Simulation summary

## MgHg2CdTe4 [I-42m]
r2SCAN+rVV10 with independent particles and G0W0's gap results
polarization anisotropy of the absorption onset: 0.04 eV
independent-particle electronic dielectric constant: 8.06
theoretical maximum solar cell efficiency for a film 30 nm thick: 10.9 %
α at λ = 589 nm: 6.80 per μm